First-principles data

Q: What does r2SCAN meta-GGA give for TaAl (space group P4/mmm)?
A: The majority-minus-minority spin polarisation of the current is 0.0 %, the min. plasma freq. over all directions is 4.75 eV, the plasma frequency maximized over polarization directions is 6.63 eV, the ρλ product is 12.7 10⁻¹⁶ Ω m², the resistivity times electron mean free path along the axis where the product is smallest is 9.1 10⁻¹⁶ Ω m² and the ρ$_{0λ}$ along the worst transport axis is 15.9 10⁻¹⁶ Ω m².

Q: What does r2SCAN+rVV10 give for La$_{2}$Rh$_{2}$I (space group P6$_{3}$/mmc)?
A: The majority-minus-minority spin polarisation of the current is 0.0 %, the √⟨v_F²⟩ is 2.63 10⁵ m/s, the min. plasma freq. over all directions is 1.03 eV, the ρλ product is 32.1 10⁻¹⁶ Ω m², the resistivity times electron mean free path along the axis where the product is smallest is 23.5 10⁻¹⁶ Ω m² and the ρ$_{0λ}$ along the worst transport axis is 120.5 10⁻¹⁶ Ω m².